First-principles data

When HfVSnS6 [P3m1, trigonal] (AFM, alternating (10-10) planes) is calculated with DFT-LDA, the net magnetic moment is 0.00 μB/atom. We ran SG4 on a (100)-oriented YRh3P surface [I4mm, tetragonal] (3.9 Å thick film) and found that its density of states within about 0.2 eV of the Fermi level is 0.570 states/eV per atom. We ran DFT (r2SCAN) on Cs3LaF7 [Cm] and found that its energy above hull is 72 meV/atom, its cohesive energy is 4.29 eV/atom and its density is 4.05 g/cm³. When Zr6Fe2Pt [Immm] is calculated with DFT (r2SCAN), the net magnetic moment is 0.03 μB/atom. When VMo2W3 [P4/mmm, tetragonal] is calculated with DFT (r2SCAN), the lowest optical phonon at the zone centre (negative if imaginary) is 93.07 cm⁻¹. When TiPdSn [P-4m2, tetragonal] is calculated with DFT (PBEsol), the volume is 19.2 Å³/atom. When Ni2GeSi [P21/m, monoclinic] is calculated with DFT (r2SCAN), the mean interband ε2 from 800 to 2500 nm is 18. We ran DFT (r2SCAN) on Cu2ZrTe2Se [C2/m, monoclinic] and found that its plasma frequency is 0.41 eV, its rms Fermi velocity is 2.52 ×10⁵ m/s, its resistivity times mean free path is 839 ×10⁻¹⁶ Ω m², its lowest plasma frequency is 0.18 eV, its highest plasma frequency is 0.63 eV and its resistivity times mean free path along best axis is 389 ×10⁻¹⁶ Ω m².